tetragonal Pt2Mg (I41/amd, tetragonal) was studied in r2SCAN, where its worst-axis resistivity scaling figure of merit ρ0 × λ equals 22.1 ×10⁻¹⁶ Ω m².

orthorhombic Au4Pd3Sc (Immm, orthorhombic) was studied in r2SCAN, where its worst-axis resistivity scaling figure of merit ρ0 × λ equals 21.1 ×10⁻¹⁶ Ω m².

Ba2Au5Ga (I4mm) was studied in r2SCAN, where its worst-axis resistivity scaling figure of merit ρ0 × λ equals 38.4 ×10⁻¹⁶ Ω m².

Th2Fe2In (Cmmm) was studied in r2SCAN, where its worst-axis resistivity scaling figure of merit ρ0 × λ equals 29.4 ×10⁻¹⁶ Ω m².